{"formula": "In2AlPAs2", "sg": "Cm", "xc": "r2SCAN", "cell volume (Z = 2) [Å³]": 306.4}